Computed values

We ran r²SCAN on rhombohedral CdGa4As4Se in R3m and found that its largest shear thickness coupling k2 is 0.3 %, its largest clamped film e31f is 0.15 C/m² and its largest harvesting figure is 0.2 GPa.
We ran r²SCAN on hexagonal ZnMoN2 in P63/mmc and found that its field gradient Vzz (Zn) is -1.14 ×10²¹ V/m², its field gradient's asymmetry (Zn) is 0.00, its quadrupole coupling size (Zn) is 3.37 MHz, its highest NQR line (Zn) is 1.01 MHz, its field gradient Vzz (Mo) is -3.27 ×10²¹ V/m² and its field gradient's asymmetry (Mo) is 0.00.
When monoclinic K4CaSnSe2Te2 in Pm (lattice fixed to that of K4SnPbSe2Te2) is calculated with PBEsol (remark: doubtful), the static dielectric constant is 9.7.
When CaPaF6 in Fm-3m is calculated with r²SCAN, the distance to the next conduction band of its spin is 0.00 eV, the distance to the conduction bottom of the other spin is 0.03 eV, the hole density of states mass is 32 m_e and the effective density of valence states at 300 K is 4.5e+21 per cm³.
We ran vdW-DF2 on C15 TaV2 in Fd-3m and found that its formation energy is -0.10 eV per atom.
When tetragonal K4InI5 in I4/mmm is calculated with r2SCAN+rVV10, the formation energy is -1.45 eV per atom.
We ran r2SCAN with spin–orbit coupling on orthorhombic BaCoGa2 in Cmcm and found that its orbital moments (spins along c, Co) is 0.098 μB and its orbital moments (spins along a, Co) is 0.088 μB.
When tetragonal ScPdGa5 in P4/mmm is calculated with r²SCAN, the states at the Fermi level per eV per atom of its element (Sc 3d) is 0.51, the states at the Fermi level per eV per atom of its element (Pd 4d) is 0.17, the states at the Fermi level per eV per atom of its element (Ga 4s) is 0.095 and the states at the Fermi level per eV per atom of its element (Ga 4p) is 0.20.